Crystal; Symmetry; Case; Functional; Frequency at 50% cumulative lattice thermal conductivity [cm^-1]; Frequency at 90% cumulative lattice thermal conductivity [cm^-1]
Na4FePtO6; C2, no. 5; 600 K; r²SCAN+U; 76; 212
BaSrAgBi; F-43m, no. 216; 300 K; r²SCAN+rVV10; 34; 87
(H3O)2KAlF6; Pa-3; at 300 K; r²SCAN; 42; 183
SrScSi4N7; P63mc; at 300 K; r²SCAN; 88; 324
TbTaO4; C2/c; at 600 K; r²SCAN; 70; 381
HfZrSeS5; Pm, no. 6; 300 K; r²SCAN+rVV10; 52; 127
CoAsO4; I41md, no. 109; 600 K; r²SCAN+U; 131; 309
tricalcium dibismuthide; P-3m1, no. 164; 300 K; r²SCAN+rVV10; 27; 66
Ca2RuSbO6; P21/c, no. 14; 600 K; r²SCAN; 80; 227
K3ZrIr2O9; P63/mmc, no. 194; 300 K; r²SCAN; 65; 171
CuMn2CrO6; P1, no. 1; 300 K; r²SCAN+U; 83; 206
CdBeSe2; I-42d, no. 122; 600 K; r²SCAN; 33; 123
olivine iron thiogermanate; -; 600 K; r²SCAN; 48; 116
BaCaMgSbP; Cmc21, no. 36; 600 K; r²SCAN+rVV10; 41; 144
BiPdSbO6; P-31c; at 600 K; r²SCAN; 65; 247
NdAlGe2O7; P21/c, no. 14; 600 K; r²SCAN; 61; 148